Simulation summary

r2SCAN predicts that YScGa3 (Cmcm, orthorhombic) has a M_tot of 0.00 μB per formula unit.
PBE+U gives V5CrO9F3 (Amm2, orthorhombic) (remark: another spin order may be lower) a M_tot of 10.01 μB per formula unit.
PBEsol predicts that Fe4Ni2InGa (P-4m2, tetragonal) (remark: another spin order may be lower) has a M_tot of 9.75 μB per formula unit.
r2SCAN predicts that PuNb2O6 (Pmc21, orthorhombic) has a M_tot of 0.00 μB per formula unit.
PBE predicts that Zn2NiO4 (Imma, orthorhombic) has a M_tot of 0.13 μB per formula unit.
PBE gives LiLa2N4(N3) (P-1, triclinic) a M_tot of 0.00 μB per formula unit.
rev-vdW-DF2 predicts that Sr2O(CN2) (R-3m, rhombohedral) has a M_tot of 0.00 μB per formula unit.
r2SCAN predicts that MnCoAl2 (I4/mmm, tetragonal) (remark: the magnetic order is undecided) has a M_tot of 0.00 μB per formula unit.
WC predicts that Co2In3 (P-3m1, trigonal) (remark: another spin order may be lower) has a M_tot of 0.74 μB per formula unit.
PBEsol predicts that Co5Au (Cmmm, orthorhombic) (remark: another spin order may be lower) has a M_tot of 8.16 μB per formula unit.
r2SCAN predicts that Co5Ni2 (C2/m, monoclinic) has a M_tot of 10.55 μB per formula unit.
rev-vdW-DF2 gives TlAsO2 (Cc) a M_tot of 0.00 μB per formula unit.
r²SCAN+rVV10 predicts that C6H6AgClO4 (Cmcm) has a M_tot of 0.00 μB per formula unit.
LDA predicts that FeCo7 (Pmm2, orthorhombic) (remark: another spin order may be lower) has a M_tot of 13.29 μB per formula unit.
r²SCAN+rVV10 gives LiSbTe2 (R-3m, rhombohedral) a M_tot of 0.00 μB per formula unit.
PBEsol gives Ti3CoRh2 (P4/mmm, tetragonal) (remark: other calculations of this phase find no net moment) a M_tot of 0.51 μB per formula unit.
r²SCAN+U gives Ruddlesden–Popper Na2Gd2Ti3O10 a M_tot of 0.00 μB per formula unit.
r²SCAN+rVV10 gives NbSbTe (C2/m, monoclinic) a M_tot of 0.00 μB per formula unit.
optB86b-vdW gives La3Ni (Pnma, orthorhombic) a M_tot of 0.00 μB per formula unit.
PBE0 predicts that FeRhO3 (P63/mmc, hexagonal) has a M_tot of 0.00 μB per formula unit.
r²SCAN+D4 gives GeSb4Se4 (R-3m, rhombohedral) a M_tot of 0.00 μB per formula unit.
HSE06 gives UNiSn5 (P4/mmm, tetragonal) (remark: another spin order may be lower) a M_tot of 2.64 μB per formula unit.
r²SCAN+U predicts that CdGe2VO6 (R3, rhombohedral) (remark: the magnetic order is undecided) has a M_tot of 0.00 μB per formula unit.
r2SCAN predicts that AgSr2O3 (Immm, orthorhombic) has a M_tot of 0.00 μB per formula unit.